Simulation summary

Compound; Symmetry; Functional; Result
orthorhombic magnesium tin nitride; -; HSE06; cell volume (Z = 4) 221.3 Å³
GeSb4Te4; No. 164; r²SCAN+rVV10; "cell volume V 277.7 Å³; number of atoms in the cell 9"